| compound | space group | theory | remark | result |
|---|---|---|---|---|
| Ta₂Nb₂CN | P3m1, trigonal | PET-OMAD-S (machine-learned potential) | - | unit cell volume (6 atoms) 80.80 Å³ |
| MoNiAl₂ | P4/mmm, tetragonal | HISS | - | unit cell volume (4 atoms) 53.22 Å³ |
| Ti₅V | Amm2, orthorhombic | DFT (r2SCAN) | - | unit cell volume (12 atoms) 199.2 Å³ |
| cobalt monoboride | P6₃/mmc, hexagonal | HISS | - | unit cell volume 30.75 Å³; number of formula units Z 2 |
| lutetium tantalate | Cmmm, orthorhombic | DFT-PBE | - | unit cell volume 153.5 Å³; number of formula units Z 2; volume per atom 12.79 Å³ |
| A15 tungsten | - | MS1 | - | unit cell volume (8 atoms) 127.5 Å³ |
| neptunium antimonide | P4/mmm, tetragonal | PET-OMat-S (machine-learned potential) | - | unit cell volume (Z = 1) 51.60 Å³ |
| tetragonal zircon bismuth vanadate | - | HISS | - | unit cell volume (Z = 4) 337.5 Å³ |
| BaCa₂YPd | P4/mmm, tetragonal | DFT (r2SCAN) | - | unit cell volume (Z = 1) 187.8 Å³ |
| NaBaFe2O6 | C2/m | DFT (r2SCAN) | - | unit cell volume 271.4 Å³; number of atoms in the cell 20; volume per atom 13.57 Å³ |
| AgAl₂S₄ | P4̄2m, tetragonal | rMS-RPBEl | - | unit cell volume (7 atoms) 159.5 Å³; volume per atom 22.79 Å³ |
| K2WO4 | Fd-3m | PET-OMat-S (machine-learned potential) | - | unit cell volume (56 atoms) 1045 Å³ |
| CrPt₂Ni₂ | C2/m, monoclinic | DFT (r2SCAN) | not the ground state | unit cell volume 131.7 Å³; number of atoms in the cell 10 |
| BaSrHf₂O₆ | Fm3̄m, cubic | r2SCAN+rVV10 | - | unit cell volume 566.5 Å³; number of atoms in the cell 40 |
| KRuP | P4/nmm, tetragonal | r2SCAN+rVV10 | - | unit cell volume (6 atoms) 162.5 Å³; volume per atom 27.09 Å³ |
| TiMoInC | P6₃mc, hexagonal | r2SCAN+SOC | - | unit cell volume 117.1 Å³; number of formula units Z 2 |
| titanium monosulfide | P6̄m2, hexagonal | GFN1-xTB (tight binding) | - | unit cell volume (2 atoms) 31.32 Å³ |
| PbZnSnSe₄ | I4̄, tetragonal | PET-MAD-S 1.6+D3(BJ) (machine-learned potential) | - | unit cell volume (14 atoms) 429.1 Å³; volume per atom 30.65 Å³ |
| Mg₂AsBr | P6̄m2, hexagonal | AM05 | - | unit cell volume 106.0 Å³; number of formula units Z 1; volume per atom 26.49 Å³ |
| C₄H₄N₈O₂ | P2₁/c, monoclinic | PET-OMAD-S+D3(BJ) (machine-learned potential) | - | unit cell volume 351.9 Å³; number of formula units Z 2 |
| Pr₃Ru₂Ge₂ | Pbcm, orthorhombic | DFT (r2SCAN) | - | unit cell volume (Z = 4) 633.6 Å³ |
| AuPS₂ | Cm, monoclinic | MACE-MPA-0+D3(BJ) (machine-learned potential) | - | unit cell volume 174.9 Å³; number of formula units Z 2 |
| CsRb₃Sb₂F₁₀ | Amm2, orthorhombic | DFT (r2SCAN) | - | unit cell volume (32 atoms) 628.1 Å³ |
| CsO4Br | I41/amd | hybrid DFT (HSE06) | - | unit cell volume 506.0 Å³; number of formula units Z 4 |
| HfTa₃In₈ | I4/mmm, tetragonal | MACE-MPA-0 (machine-learned potential) | - | unit cell volume (24 atoms) 526.9 Å³ |
| In₃AsSb₂ | Imm2, orthorhombic | DFT (r2SCAN) | - | unit cell volume 394.7 Å³; number of formula units Z 2 |
| C₉H₄S₄ | C2/c, monoclinic | r2SCAN+rVV10 | - | unit cell volume 1807 Å³; number of atoms in the cell 136; volume per atom 13.29 Å³ |
| LuMnAl | Imma, orthorhombic | DFT (r2SCAN) | - | unit cell volume 227.6 Å³; number of formula units Z 4 |
| cubic strontium fluoride | Fm3̄m, cubic | WC | - | unit cell volume 193.7 Å³; number of formula units Z 4 |
| KNaSiO3 | P21 | DFT (r2SCAN) | - | unit cell volume (12 atoms) 172.1 Å³ |
| Na₂MgZnAs₂ | P4̄m2, tetragonal | DFT-PBEsol | - | unit cell volume 126.7 Å³; number of atoms in the cell 6 |
| NaEuPS4 | P21/m | DFT (r2SCAN) | - | unit cell volume (14 atoms) 339.4 Å³ |